DFT results

* tetragonal NaB5C (No. 99), temperature: 300: Boltzmann equation in PET-MAD, on a structure that the potential relaxed and DFT didn't relative coherence contribution to the lattice thermal conductivity at 300 K (BTE, machine-learned potential) 2.72 %, relative contribution of four-phonon processes to the scattering of heat-carrying modes at 300 K, from the Boltzmann transport equation with a machine-learned potential 16.3 %, phonon mean free path at which the normalized cumulative κ_L reaches 0.5 (BTE with an MLFF, T = 300 K) 14.6 nm, aa component of the lattice thermal conductivity tensor at 300 K (phonon Boltzmann equation, ML interatomic potential) 15.41 W m-1 K-1, κ_lat along the b axis at 300 K from the phonon Boltzmann equation with a machine-learned potential 15.41 W m-1 K-1, MLIP-based BTE lattice thermal conductivity along c at 300 K 17.28 W m-1 K-1